When Pnma SrRuO3(010) on I-42m Cu2WS4(001) is calculated with r2SCAN+rVV10, the shortest distance across is 2.28 Å and the interface dipole is -0.42 eV.
When Si2N2O(100) covered by PtF4(010), coincidence cell 3 is calculated with r2SCAN+rVV10, the shortest distance across is 1.57 Å.
We ran r2SCAN+rVV10 on BP(100) covered by TaB(010) and found that its shortest distance across is 1.83 Å and its interface dipole is 0.357 eV.
We ran r2SCAN+rVV10 on BaMg2Sb2(0001) covered by Pt(111) and found that its shortest distance across is 2.57 Å and its interface dipole is 2.39 eV.
When SrN6(011) covered by BaMoO3(100) is calculated with r2SCAN+rVV10, the shortest distance across is 2.19 Å and the interface dipole is -0.394 eV.
We ran r2SCAN+rVV10 on hexagonal CdS(11-20) covered by TaS3(10-1) and found that its shortest distance across is 3.09 Å and its interface dipole is -0.22 eV.
We ran r2SCAN+rVV10 on Pm-3m LaPb3(110) on Pm-3m Ca3PN(110) and found that its shortest distance across is 2.34 Å and its interface dipole is 2.27 eV.
When Fm-3m Pd(111) on P63/mmc Li3As(0001) is calculated with r2SCAN+rVV10, the shortest distance across is 2.26 Å and the interface dipole is 2.88 eV.
When KZnF3(110) covered by Nb2AlC(0001), coincidence cell 2 is calculated with r2SCAN+rVV10, the shortest distance across is 2.17 Å and the interface dipole is -0.0292 eV.
We ran r2SCAN+rVV10 on Fm-3m LaMg3(100) on I4/mmm Bi2O2Se(112) and found that its shortest distance across is 2.23 Å and its interface dipole is -0.44 eV.
When Li2O(111) covered by Ni3S2(10-11), coincidence cell 2 is calculated with r2SCAN+rVV10, the shortest distance across is 1.99 Å and the interface dipole is 1.88 eV.
We ran r2SCAN+rVV10 on Pm-3m TmMg(100) on Fd-3m ZnAl2O4(100) and found that its shortest distance across is 2.09 Å and its interface dipole is -1.56 eV.
We ran r2SCAN+rVV10 on Ag2O3(110) covered by CoPt(100) and found that its shortest distance across is 1.72 Å and its interface dipole is -2.16 eV.
We ran r2SCAN+rVV10 on I4/mmm WSi2(101) on Cmcm BaPdS2(110) and found that its shortest distance across is 2.24 Å and its interface dipole is 1.97 eV.
When Cs2PbCl6(100) covered by SiO2(100) (I-42d) is calculated with r2SCAN+rVV10, the shortest distance across is 2.08 Å.
When MgB9N(0001) covered by TaSi2(0001) is calculated with r2SCAN+rVV10, the shortest distance across is 2.16 Å and the interface dipole is -0.05 eV.
When SnWO4(010) covered by V2AlC(0001) is calculated with r2SCAN+rVV10, the shortest distance across is 2.54 Å and the interface dipole is 0.85 eV.
We ran r2SCAN+rVV10 on Fm-3m Au(110) on Pbca PdS2(001) and found that its shortest distance across is 2.42 Å and its interface dipole is 0.346 eV.
When Fm-3m Ag(100) on I4/mmm Sr2TiO4(001) is calculated with r2SCAN+rVV10, the shortest distance across is 2.58 Å and the interface dipole is 1.88 eV.
We ran r2SCAN+rVV10 on AlGaN2(010) [wurtzite (10-10)] covered by Ni3C(01-12) and found that its shortest distance across is 1.91 Å and its interface dipole is 0.0171 eV.
When BaTi2O5(001) covered by Au(111) is calculated with r2SCAN+rVV10, the shortest distance across is 2.86 Å and the interface dipole is 1.36 eV.
We ran r2SCAN+rVV10 on LiAlSi(110) covered by NiS(02-21) and found that its shortest distance across is 2.25 Å and its interface dipole is 1.54 eV.
We ran r2SCAN+rVV10 on NiFe2O4(100) [spinel (110)] covered by PtGe2(110) and found that its shortest distance across is 1.82 Å and its interface dipole is -0.63 eV.
We ran r2SCAN+rVV10 on P3221 SiO2(10-10) on P42/nmc HfO2(100) and found that its shortest distance across is 1.63 Å and its interface dipole is 5.16 eV.
We ran r2SCAN+rVV10 on InGaAs2(001) [zincblende (100)] covered by cubic CdS(100), coincidence cell 4 and found that its shortest distance across is 2.56 Å.
We ran r2SCAN+rVV10 on Ca2Si(011) covered by Cu(100), coincidence cell 3 and found that its shortest distance across is 2.43 Å and its interface dipole is 2.49 eV.
When AlInAs2(001) [zincblende (100)] covered by Pt(100) is calculated with r2SCAN+rVV10, the shortest distance across is 2.43 Å and the interface dipole is 1.80 eV.
We ran r2SCAN+rVV10 on Sr2SnS4(010) covered by Gd2BiO2(101) and found that its shortest distance across is 2.26 Å and its interface dipole is -0.46 eV.
When SrTiN2(001) covered by Mg(0001) is calculated with r2SCAN+rVV10, the shortest distance across is 2.18 Å and the interface dipole is 2.40 eV.
We ran r2SCAN+rVV10 on MnO2(100) covered by TaB(010), coincidence cell 2 and found that its shortest distance across is 1.92 Å and its interface dipole is -2.63 eV.
We ran r2SCAN+rVV10 on AlSb(110) covered by Re(10-10) and found that its shortest distance across is 2.62 Å and its interface dipole is 0.51 eV.
We ran r2SCAN+rVV10 on P63/mmc Cd(10-11) on Fm-3m CdO(100) and found that its shortest distance across is 2.27 Å and its interface dipole is 0.135 eV.